Crystal  Symmetry  Functional  Remark  Energy of mixing from Na2SnO3 and Li2SnO3 in the C2/c structure [meV/atom]
NaLiSnO3  C2  DFT-LDA  doubtful: the cell and its end members may not have kept one structure  38.58